DFT results

1. Rh₆Zn₂B (Fm3̄m, No. 225): r2SCAN meta-GGA V/N 13.2 Å³/atom
2. Lu₂FeAl₃ (R3̄m, No. 166): r²SCAN+DMFT at 600 K with a fixed double counting, paramagnetic DMFT spectral gap in the paramagnetic state 0.0 eV, DMFT instantaneous local magnetic moment 1.96 μB, DMFT local moment m_loc on long timescales 0.95 μB